α-YSF (P4/nmm)
functional: r²SCAN
conventional cell volume: 97.30 Å³
number of atoms in the cell: 6

hexagonal Hf₈S (P-62m, #189)
functional: r²SCAN
conventional cell volume: 187.4 Å³
number of formula units Z: 1

monoclinic InMn₂Na₃Se₆ (C2/m, #12)
functional: r²SCAN
conventional cell volume (24 atoms): 536.4 Å³

rhombohedral NiCoGe₄ (R-3m, #166)
functional: WC
conventional cell volume (hexagonal axes, Z = 3): 271.5 Å³

Au4AlGa3O8 (P-3m1)
functional: MACE-MPA-0 (machine-learned potential)
conventional cell volume: 197.3 Å³
number of formula units Z: 1
volume per atom: 12.33 Å³

Sb2PTeI (R3m)
functional: rev-vdW-DF2
conventional cell volume (hexagonal axes): 452.1 Å³
number of atoms in the cell: 15

tetragonal Ga₂TiIn (P4/mmm, #123)
functional: HSE03
conventional cell volume (Z = 1): 70.05 Å³
volume per atom: 17.51 Å³

tetragonal ordered Cd₀.₂Hg₀.₈Te (I-4m2, #119)
functional: Stillinger-Weber (force field)
conventional cell volume: 675.1 Å³
number of atoms in the cell: 20
volume per atom: 33.75 Å³

rhombohedral ScInO₂ (R-3m, #166)
functional: PBEsol
conventional cell volume (hexagonal axes): 182.0 Å³
number of atoms in the cell: 12

Ti4Al3 (P63/m)
functional: r²SCAN
conventional cell volume (14 atoms): 227.5 Å³
volume per atom: 16.25 Å³

triclinic MnK₄O₄ (P-1, #2)
functional: r2SCAN+U
conventional cell volume (18 atoms): 327.1 Å³

Ti3Hf3C4Si2 (P3m1)
functional: AM05
conventional cell volume: 156.6 Å³
number of formula units Z: 1

triclinic thallium(I) tricyanomethanide (P-1, #2)
functional: r²SCAN
conventional cell volume: 305.0 Å³
number of formula units Z: 2

3R-silver indium oxide
functional: PBEsol
conventional cell volume (hexagonal axes, 12 atoms): 175.6 Å³
volume per atom: 14.63 Å³

MgZn2O3 (Cmc21)
functional: PBEsol
conventional cell volume: 283.5 Å³
number of formula units Z: 4

monoclinic Cu₄YLiTe₄ (P2/m, #10)
functional: r2SCAN+rVV10
conventional cell volume: 219.8 Å³
number of formula units Z: 1